{"formula": "rhombohedral bismuth scandium oxide", "sg": "R3c, no. 161", "xc": "HSE06", "computed minimum direct energy gap [eV]": 4.36, "computed energy gap including spin-orbit interaction [eV]": 3.83, "computed direct band gap with SOC [eV]": 3.90}
{"formula": "trigonal PbUCl6", "sg": "P-31c, no. 163", "xc": "HSE06", "computed minimum direct energy gap [eV]": 3.13}
{"formula": "orthorhombic Bi3TaO7", "sg": "C2221, no. 20", "xc": "GW (G₀W₀@r²SCAN)", "computed minimum direct energy gap [eV]": 3.67, "quasiparticle renormalization factor Z at the VBM": 0.76, "quasiparticle renormalization factor Z at the CBM": 0.81, "computed energy gap including spin-orbit interaction [eV]": 3.23, "computed direct band gap with SOC [eV]": 3.27}
{"formula": "triclinic C17H10FN3O2", "sg": "P-1, no. 2", "xc": "HSE06", "computed minimum direct energy gap [eV]": 3.10, "computed energy gap including spin-orbit interaction [eV]": 3.10}
{"formula": "monoclinic C5H9Cl5MoNO2", "sg": "P21, no. 4", "xc": "HSE06", "computed minimum direct energy gap [eV]": 3.40}
{"formula": "monoclinic Cs5AlO4", "sg": "C2/c, no. 15", "xc": "HSE06", "computed minimum direct energy gap [eV]": 3.03}
{"formula": "tetragonal CsGe", "sg": "I41/acd, no. 142", "xc": "HSE06", "computed minimum direct energy gap [eV]": 1.51, "computed energy gap including spin-orbit interaction [eV]": 1.51}
{"formula": "monoclinic Ni3GeS5", "sg": "P21, no. 4", "xc": "r²SCAN+rVV10", "computed minimum direct energy gap [eV]": 0.51}
{"formula": "KSi2O4(OH)", "sg": "C2/m", "xc": "HSE06", "computed minimum direct energy gap [eV]": 6.72, "computed energy gap including spin-orbit interaction [eV]": 6.63}
{"formula": "CuWF8", "sg": "P-1", "xc": "r²SCAN+rVV10", "computed minimum direct energy gap [eV]": 1.90}
{"formula": "orthorhombic K3ErSi3O8(OH)2", "sg": "Pnma, no. 62", "xc": "HSE06", "remark": "4f levels left out", "computed minimum direct energy gap [eV]": 6.53}
{"formula": "monoclinic Cs3Rb2InBr6", "sg": "C2/m, no. 12", "xc": "HSE06", "computed minimum direct energy gap [eV]": 4.08, "computed energy gap including spin-orbit interaction [eV]": 3.87}
{"formula": "tetragonal CuHg2AlTe4", "sg": "I-4, no. 82", "xc": "HSE06", "computed minimum direct energy gap [eV]": 1.02}
{"formula": "monoclinic lithium hexahydroaluminate", "sg": "P21/c, no. 14", "xc": "HSE06", "computed minimum direct energy gap [eV]": 4.87, "computed energy gap including spin-orbit interaction [eV]": 4.44}
{"formula": "Mg2AlTi3S8", "sg": "R-3m", "xc": "HSE06", "computed minimum direct energy gap [eV]": 1.42}
{"formula": "corundum (aluminium oxide)", "xc": "rVV10", "computed minimum direct energy gap [eV]": 5.69, "measured": "band gap 8.7 eV (hR10, ceramic, >99% purity)"}
{"formula": "monoclinic Bi3TiTaO9", "sg": "P21, no. 4", "xc": "r2SCAN", "computed minimum direct energy gap [eV]": 3.23, "computed energy gap including spin-orbit interaction [eV]": 2.80}
{"formula": "triclinic RbIn2PuBr6", "sg": "P1, no. 1", "xc": "HSE06", "computed minimum direct energy gap [eV]": 2.85}
{"formula": "CsCa(CO3)F", "sg": "P-62m", "xc": "HSE06", "computed minimum direct energy gap [eV]": 6.38, "computed energy gap including spin-orbit interaction [eV]": 6.39}
{"formula": "trigonal GdCrSO6", "sg": "P-31c, no. 163", "xc": "r²SCAN+U", "computed minimum direct energy gap [eV]": 3.26}
{"formula": "monoclinic CsC3N3Se3", "sg": "C2/c, no. 15", "xc": "HSE06", "computed minimum direct energy gap [eV]": 2.35, "computed energy gap including spin-orbit interaction [eV]": 2.33}
{"formula": "monoclinic CaV2O4", "sg": "P21/c, no. 14", "xc": "r²SCAN+U", "computed minimum direct energy gap [eV]": 1.23, "measured": "CaV2O4 (Pnma): optical gap 0.07 eV (onset of optical conductivity, optical conductivity from reflectivity)"}
{"formula": "tetragonal Ga2GeTe", "sg": "I-42d, no. 122", "xc": "r²SCAN+rVV10", "computed minimum direct energy gap [eV]": 0.77, "computed energy gap including spin-orbit interaction [eV]": 0.60}
{"formula": "RbTlZnF6", "sg": "P312", "xc": "r2SCAN", "computed minimum direct energy gap [eV]": 3.59, "computed energy gap including spin-orbit interaction [eV]": 3.52}
{"formula": "Cs3NdAs2O6", "sg": "P-3m1", "xc": "HSE06", "remark": "4f levels left out", "computed minimum direct energy gap [eV]": 4.39}
{"formula": "monoclinic Na3LiNiSeO6", "sg": "C2, no. 5", "xc": "r²SCAN+U", "computed minimum direct energy gap [eV]": 2.32}
{"formula": "orthorhombic SrAg2PbF8", "sg": "Pmmm, no. 47", "xc": "HSE06", "computed minimum direct energy gap [eV]": 1.05, "computed energy gap including spin-orbit interaction [eV]": 0.99, "computed direct band gap with SOC [eV]": 1.01}
{"formula": "monoclinic Ba4CaCu2Cr4F28", "sg": "C2, no. 5", "xc": "r²SCAN+U", "computed minimum direct energy gap [eV]": 0.33}
{"formula": "tetragonal Pb3Ti2O7", "sg": "I4/mmm, no. 139", "xc": "HSE06", "computed minimum direct energy gap [eV]": 3.10}
{"formula": "monoclinic SrAgScSe3", "sg": "C2/m, no. 12", "xc": "HSE06", "computed minimum direct energy gap [eV]": 1.27, "computed energy gap including spin-orbit interaction [eV]": 1.17}
{"formula": "Li3VO4·8H2O", "sg": "Pc", "xc": "HSE06", "computed minimum direct energy gap [eV]": 5.71, "computed energy gap including spin-orbit interaction [eV]": 5.71}
{"formula": "monoclinic C26H39Cl2N2O4Y", "sg": "C2, no. 5", "xc": "HSE06", "computed minimum direct energy gap [eV]": 4.05, "computed energy gap including spin-orbit interaction [eV]": 4.05}